1. Mg2Si (Fm-3m): GGA-PBEsol lowest optical phonon at the zone centre (negative if imaginary) 260.8 cm⁻¹, mean lattice thermal conductivity at 300 K 11.02 W/(m K), mean lattice thermal conductivity at 300 K with a single isotope of each element 11.72 W/(m K) [experiment: thermal conductivity = 7.91 W/(m K)]
2. Al2O3 (C2/c): r2SCAN meta-GGA energy above hull 141 meV/atom, cohesive energy 6.31 eV/atom, density 2.93 g/cm³ [experiment: Al2O3 (phase not stated): density = 3.97 g/cm³ (298 K, fiber); Al2O3 (rhombohedral, R-3c): cohesive energy = 6.38 eV per atom (atomization enthalpy at 298 K, thermochemical cycle)]
3. C7H6N2S8 (No. 5): r2SCAN+D3(BJ) mean distance from the S site to its first shell of neighbours 1.552 Å
4. ZnNiGeO4 (P4122): HSE06 hybrid DFT sizes of the largest moments within atomic spheres (Ni) 1.71 μB
5. FePd6In (P4/mmm): r2SCAN meta-GGA formation energy -0.3 eV/atom
6. Fe9Ti2Th (No. 166): r2SCAN meta-GGA volume 14 Å³/atom
7. WScC2 (No. 166): r2SCAN meta-GGA formation energy -0.5 eV/atom
8. C3H10ClN3S (P-1): r2SCAN+rVV10 electron density of states mass 3.7 m_e, effective density of conduction states at 300 K 1.8e+20 per cm³, distance to the next conduction band 0.01 eV, hole mass 12 m_e, hole density of states mass 14 m_e, effective density of valence states at 300 K 1.3e+21 per cm³